When barium chromium selenide (BaCrSe2) (P4/nmm) is calculated with r2SCAN+rVV10, the plasma frequency is 0.41 eV, the root-mean-square Fermi velocity is 2.33 ×10⁵ m/s, the ρ0 × λ is 728 ×10⁻¹⁶ Ω m², the ħω_p,min is 0.02 eV, the largest principal plasma frequency is 0.50 eV and the resistivity–mean free path product along the best axis is 486 ×10⁻¹⁶ Ω m². We ran r2SCAN meta-GGA on the U-Co-Sn compound UCo4Sn (F-43m) and found that its density of electronic states at εF is 1.23 per eV per atom. We ran r2SCAN meta-GGA on the Y-Sc-In compound YScIn (I4mm) and found that its TN is 300 K, its magnetic ordering temperature in the mean-field approximation is 545 K and its width of the magnon spectrum is 662 meV. We ran r2SCAN+rVV10, with independent particles on CdGa2GeSb4 (I-4) and found that its film extinction coefficient at 365 nm is 2.60 and its film refractive index at 365 nm is 3.72. When nickel cobalt rhodium oxide (NiCoRhO4) (P4122) is calculated with r2SCAN+U, the r.m.s. amplitude of thermal vibration of Ni along the c-axis at T = 298 K is 0.066 angstrom, the 298 K rms displacement ⟨u_⊥c²⟩^(1/2) of nickel atoms is 0.065 angstrom, the r.m.s. amplitude of thermal vibration of Co along the c-axis at T = 298 K is 0.070 angstrom, the 298 K rms displacement ⟨u_⊥c²⟩^(1/2) of cobalt atoms is 0.071 angstrom, the r.m.s. amplitude of thermal vibration of Rh along the c-axis at T = 298 K is 0.055 angstrom and the 298 K rms displacement ⟨u_⊥c²⟩^(1/2) of rhodium atoms is 0.057 angstrom. When amorphous Al37Ta32Si31 oxide is calculated with HSE06 hybrid DFT (remark: a learned potential made the glass), the calculated band gap Eg including band-tail states is 4.793 eV. We ran r2SCAN+U on orthoferrite SmFeO3 (absolute temperature 300 K) and found that its 50% quantile of the κL-weighted phonon frequency distribution is 64 cm-1 and its 90% quantile of the κL-weighted phonon frequency distribution is 220 cm-1. We ran r2SCAN meta-GGA on the V-Ni-Pd compound VNi4Pd3 (I4/mmm) and found that its principal EFG component Vzz at the V site is 0.24 ×10²¹ V/m², its ηQ(V) is 0.00, its V quadrupolar coupling constant CQ (absolute value) is 0.298 MHz, its highest V NQR frequency is 0.064 MHz, its principal EFG component Vzz at the Ni site is -2.30 ×10²¹ V/m² and its ηQ(Ni) is 0.11.